Simulation summary

## Fe5RhPt4 (space group Pmmm)
r²SCAN results
unit cell volume: 137.7 Å³
number of formula units Z: 1
volume per atom: 13.77 Å³

## Fe (space group No. 139)
GGA-PBE results
unit cell volume (2 atoms): 21.50 Å³
volume per atom: 10.75 Å³

## SnSc$_5$Te$_5$ (space group No. 12)
r2SCAN+rVV10 results
unit cell volume (22 atoms): 596.9 Å³
volume per atom: 27.13 Å³

## PtCaAs$_2$O$_8$ (space group No. 12)
r²SCAN results
unit cell volume (Z = 2): 311.3 Å³

## Pt$_8$Mn$_9$B$_2$ (space group No. 65)
r²SCAN results
conventional cell volume: 515.3 Å³
number of atoms in the cell: 38

## ZnY$_4$As$_4$O (space group No. 215)
GGA-PBEsol results
cell volume V (Z = 1): 214.7 Å³

## MgCaLi$_2$I$_6$ (space group No. 146)
HSE results
volume of the conventional unit cell (hexagonal axes): 1011 Å³
number of formula units Z: 3

## Dy2TeS2 (space group Immm)
r²SCAN results
unit-cell volume (Z = 2): 300.8 Å³

## YLiS$_2$ (space group No. 141)
SevenNet-l3i5 (machine-learned potential) results
unit-cell volume: 332.6 Å³
number of atoms in the cell: 16

## SnAlPd$_2$ (space group No. 14)
PET-MAD-S 1.6 (machine-learned potential) results
volume of the conventional unit cell: 278.5 Å³
number of formula units Z: 4

## Mo$_3$NaS$_3$ (space group No. 176)
r²SCAN results
unit cell volume: 272.6 Å³
number of formula units Z: 2

## BaGe$_2$ (space group No. 227)
r²SCAN results
volume of the unit cell: 607.2 Å³
number of formula units Z: 8